Calculated properties

* triclinic RhIrSe$_{6}$ in P$\bar{1}$: r²SCAN conventional cell volume 165.1 Å³, number of atoms in the cell 8, volume per atom 20.64 Å³
* orthorhombic ordered AgAlTe$_{0.5}$Se$_{1.5}$ in Fmm2: r²SCAN conventional cell volume 830.3 Å³, number of atoms in the cell 32, volume per atom 25.95 Å³
* monoclinic In$_{2}$GaAlAs$_{4}$ in Cm: GGA-PBEsol conventional cell volume 407.1 Å³, number of formula units Z 2
* B1 scandium antimonide: r2SCAN+rVV10 conventional cell volume 201.2 Å³, number of formula units Z 4, volume per atom 25.15 Å³